Simulation summary

At the r2SCAN+U level, V3Re2F15 (vanadium rhenium fluoride) [C2] shows a unit-cell volume of 620.0 Å³, a number of formula units Z of 2 and a volume per atom of 15.50 Å³.
At the rVV10 level, NbCdCl4 [C2/m] shows a volume of the conventional unit cell (Z = 2) of 313.2 Å³.
According to DFT (r2SCAN), VMo2 intermetallic [Cmcm] has a unit cell volume (Z = 4) of 177.7 Å³.
According to DFT (r2SCAN), MgAgSn intermetallic [F-43m] has a cell volume (Z = 4) of 271.8 Å³.
According to DFT-PBE, Ta2NbVO10 (tantalum niobium vanadium oxide) [Pm] has a volume of the unit cell (Z = 1) of 192.5 Å³.
According to r2SCAN+U+rVV10, W2Tc2O13 (tungsten technetium oxide) [C2] has a unit cell volume (34 atoms) of 495.7 Å³.
At the DFT-PBEsol level, ordered Hf1.5Zr0.5NTe [P3m1] shows a volume of the conventional unit cell (8 atoms) of 134.1 Å³.
At the HISS level, MgCd2Zn2O5 (magnesium cadmium zinc oxide) [R3m] shows a cell volume (hexagonal axes) of 399.6 Å³ and a number of formula units Z of 3.
At the PBE+D3(BJ) level, B2NP [P3m1] shows a unit cell volume (Z = 3) of 117.9 Å³ and a volume per atom of 9.823 Å³.
According to DFT (r2SCAN), CaCu2Ga intermetallic [P63/mmc] has a unit cell volume of 150.6 Å³ and a number of atoms in the cell of 8.
At the r2SCAN0 level, monoclinic zirconia [P21/c] shows a volume of the conventional unit cell (Z = 4) of 139.4 Å³ and a volume per atom of 11.62 Å³.
At the r2SCAN+U level, VAgSiO5 [Imm2] shows a unit cell volume (Z = 4) of 426.2 Å³.
According to PET-OMat-S (machine-learned potential), ilmenite-type manganese metastannate has a unit cell volume (hexagonal axes) of 377.9 Å³, a number of formula units Z of 6 and a volume per atom of 12.60 Å³.
At the hybrid DFT (HSE06) level, Ba2Pd3P3 (barium palladium phosphide) [Immm] shows a conventional cell volume of 658.9 Å³ and a number of formula units Z of 4.
At the rev-vdW-DF2 level, GeBi4STe6 [P-3m1] shows a cell volume V (Z = 1) of 388.1 Å³.
According to DFT-PBEsol, GdFeCoGe2 [I-4m2] has a unit cell volume of 155.3 Å³, a number of atoms in the cell of 10 and a volume per atom of 15.53 Å³.